Simulation summary

According to the RPA on the volume (on r2SCAN's orbitals), Ag2CdSnTe4 (space group I-42m) has a RPA equilibrium volume of 33.26 Å³/atom.